Simulation summary

formula	space group	case	theory	remark	result
Sn2Ge3C	P3m1, trigonal	+2.4% (10-10) biaxial strain, out-of-plane dimension fixed	MACE-MPA-0 (machine-learned potential)	-	lowest optical phonon frequency at Γ (imaginary shown as negative) 44.62 1/cm
C2HK5N4	P4/ncc, tetragonal	-	r2SCAN+rVV10	without LO-TO splitting	maximum zone-center phonon frequency (no LO-TO splitting) 2074 1/cm
nickel phosphide (Ni23P6)	Fm-3m, cubic	-	PBEsol	-	shear modulus G 62 GPa; tensile modulus 171 GPa
half-Heusler VRuSb	-	N_Sb	r2SCAN with HSE06 band edges	-	(4+/3+) thermodynamic transition level above the valence band edge 0.08 eV; (4+/3+) thermodynamic transition level below the conduction band edge 1.08 eV
copper zirconium fluoride (CuZrF6)	P-1, triclinic	-	GW (G₀W₀@r2SCAN)	-	Z factor at the valence band edge 0.72; spectral weight of the quasiparticle peak at the CBM 0.72
lithium barium arsenide (Li4BaAs2)	R-3m, rhombohedral	(10-11) surface, 11.4 Å thick film	HSE06	-	surface electron affinity 1.73 eV
ordered ZnS0.25Se0.75	P3m1, trigonal	ε_biax = -1% in the (0001) plane	GW (G₀W₀@HSE06)	-	theoretical min. direct gap 3.047 eV
Sc4Zr3Pt8	Pm-3m	-	r2SCAN	-	V/N 18.6 Å³ per atom
LaMo3N5	P1	-	r2SCAN	-	total magnetic moment per atom 0.00 μB per atom
lithium yttrium chloride (Li2YCl5)	Cmcm, orthorhombic	-	r2SCAN+rVV10	-	E_above_hull 70 meV atom⁻¹; cohesive energy (E_coh) 4.11 eV/atom; theoretical density 2.34 g/cm^3
ZnAl2Se2S2	Imma, orthorhombic	(110) surface	r2SCAN	-	surface energy per unit area 0.57 J m⁻²
rubidium potassium zinc antimonide (RbKZn2Sb2)	P-3m1, trigonal	-	vdW-DF3-opt2	-	V/N 31.5 Å³ per atom
BaSe2O5	P21/c, monoclinic	-	r2SCAN	-	Fröhlich α (holes) 8.98; mean energy of the longitudinal polar phonons 36 meV
MoSb2Se	P21/c, monoclinic	-	r2SCAN	-	Se 4p PDOS per atom integrated over occupied states 4.2; barycentre of the filled part of the Se 4p band referenced to the Fermi energy -4.18 eV
BaNiNpO6	C2	-	r2SCAN+U	-	mh* (20° from a) 4.0 m₀; b-axis hole effective mass 21 m₀; effective mass of holes at 20° to the ab-plane normal 24 m₀
Ni-Au-Cu compound NiAu4Cu3	Pmmm, orthorhombic	-	HSE06	-	formation energy per atom -0.02 eV/atom
Pt3Se4TeS	Cm, monoclinic	-	optB88-vdW	-	V/N 21.7 Å³ per atom
Zr2N2Se	P63/mmc, hexagonal	Zr_i	r2SCAN with HSE06 band edges	further charges may be stable	emission FWHM at room temperature for electron capture in charge state +4 0.33 eV
TlNiSbCl6	P312, trigonal	-	r2SCAN+U+rVV10	-	magnitude of ms(Ni) with SOC 1.69 μB
yttrium aluminum oxide (Y4Al4O11)	Pm, monoclinic	p-type transport	HSE06 + spin-orbit coupling	-	Seebeck coefficient (1e+18 cm⁻³ doping, 600 K) 611 μV K⁻¹; Seebeck coefficient (1e+19 cm⁻³ doping, 600 K) 414 μV K⁻¹; Seebeck coefficient (1e+20 cm⁻³ doping, 600 K) 223 μV K⁻¹; Seebeck coefficient (1e+21 cm⁻³ doping, 600 K) 66 μV K⁻¹
Na3SbO3	I-43m, cubic	Sb_Na	r2SCAN with HSE06 band edges	-	(2+/+) thermodynamic transition level above the valence band edge 1.13 eV; (2+/+) thermodynamic transition level below the conduction band edge 2.96 eV; (+/0) thermodynamic transition level above the valence band edge 2.05 eV; (+/0) thermodynamic transition level below the conduction band edge 2.04 eV; (0/−) thermodynamic transition level above the valence band edge 3.14 eV; (0/−) thermodynamic transition level below the conduction band edge 0.95 eV
Nb2MoIr3Co6	Pmmm	+2.4% biaxial strain in the (001) plane	PBEsol	-	a 3.776 Å; lattice parameter b 3.783 Å; c-axis lattice parameter 10.82 Å; theoretical density 13.02 g/cm^3; mean NN distance 2.578 Å; shortest bond length from Nb to its first coordination sphere 2.529 Å
Mg-Hf-Ni compound Mg3Hf2Ni2	Cmmm, orthorhombic	-	r2SCAN	-	Hf 5d PDOS per atom integrated over occupied states 3.3; barycentre of the filled part of the Hf 5d band referenced to the Fermi energy -2.38 eV; Ni 3d PDOS per atom integrated over occupied states 8.8; barycentre of the filled part of the Ni 3d band referenced to the Fermi energy -2.51 eV
Mn-Fe compound Mn3Fe	Immm, orthorhombic	-	r2SCAN	-	V/N 12.6 Å³ per atom